First-principles data

Q: What does PBE give for Co2NiSi6 [P-3m1, trigonal]?
A: The unit cell volume is 116.4 Å³ and the number of atoms in the cell is 9.

Task: estimate the r2SCAN+U+rVV10 result for KV2Br8 [C2/m].
Answer: unit cell volume 772.2 Å³ and number of atoms in the cell 22

Q: What does r2SCAN give for WO3 [P4mm]?
A: The unit cell volume (4 atoms) is 55.68 Å³ and the volume per atom is 13.92 Å³.

Q: What does r2SCAN give for IrCo3Ni3 [R3m, rhombohedral]?
A: The unit cell volume (hexagonal axes) is 240.2 Å³, the number of atoms in the cell is 21 and the volume per atom is 11.44 Å³.

Task: estimate the r2SCAN result for Rh5Zn2InB2 [P4/mbm, tetragonal].
Answer: unit cell volume 262.2 Å³, number of atoms in the cell 20 and volume per atom 13.11 Å³

Q: What does r2SCAN give for Lu4Se3S [R-3m, rhombohedral]?
A: The unit cell volume (hexagonal axes) is 514.6 Å³ and the number of formula units Z is 3.

Q: What does PET-OMat-S (machine-learned potential) give for La2PAs [P4/mmm]?
A: The unit cell volume is 114.8 Å³ and the number of formula units Z is 1.

Task: estimate the r2SCAN result for Sc3Ru4Ga [P4/mmm].
Answer: unit cell volume 124.8 Å³ and number of atoms in the cell 8

Task: estimate the MACE-MPA-0+D3(BJ) (machine-learned potential) result for LiNCO [Cmcm, orthorhombic] (remark: doubtful: it relaxed to a cell whose proportions differ from the given one's by over 8%).
Answer: unit cell volume (Z = 4) 190.9 Å³

Q: What does PBE+U give for MgNi3Ir4O12 [Im-3, cubic]?
A: The unit cell volume is 431.2 Å³, the number of atoms in the cell is 40 and the volume per atom is 10.78 Å³.

Task: estimate the r2SCANh result for Ca24Ti3GeO32 [Pm-3m, cubic].
Answer: unit cell volume (60 atoms) 830.4 Å³

Task: estimate the r2SCAN+rVV10 result for La2Y3Se4 [Immm, orthorhombic].
Answer: unit cell volume 487.6 Å³, number of atoms in the cell 18 and volume per atom 27.09 Å³

Q: What does MACE-MPA-0 (machine-learned potential) give for La4CuPdSn8 [Cm, monoclinic]?
A: The unit cell volume (28 atoms) is 762.6 Å³.

Task: estimate the r2SCAN result for chalcopyrite ZnSiP2.
Answer: unit cell volume 302.7 Å³ and number of atoms in the cell 16

Q: What does PBE give for GeSi4C4Sn [Imm2, orthorhombic]?
A: The unit cell volume is 261.9 Å³, the number of formula units Z is 2 and the volume per atom is 13.09 Å³.

Task: estimate the r2SCAN result for NbCoRu2 [Amm2, orthorhombic].
Answer: unit cell volume 222.6 Å³, number of atoms in the cell 16 and volume per atom 13.91 Å³